Crystal & Space group & Method & Result \\
\hline
Co2NiAl3 & P4/mmm, #123 & r²SCAN & volume of the unit cell 68.55 Å³; number of formula units Z 1 \\
antifluorite Mg2Si & - & r²SCAN & volume of the unit cell (12 atoms) 253.4 Å³ \\